Computed values

| formula | symmetry | functional | V/N [Å3/atom] |
|---|---|---|---|
| MgHfZrAg | P4mm, no. 99 | DFT (r2SCAN) | 21 |